First-principles data

formula  space group  method  remark  result
NaHg  Fd-3m  PBE  -  unit cell volume (16 atoms) 408.6 Å³
antiperovskite Ca3PbO  Pm-3m  PBE+D3  doubtful  volume of the unit cell 112.9 Å³; number of formula units Z 1; volume per atom 22.58 Å³
Mg2ZrSiO6  R3  PBE  -  volume of the conventional unit cell (hexagonal axes, 30 atoms) 308.2 Å³; volume per atom 10.27 Å³
ScAlO2Cl2  Pmm2  r2SCAN+D3(BJ)  -  volume of the conventional unit cell (6 atoms) 99.19 Å³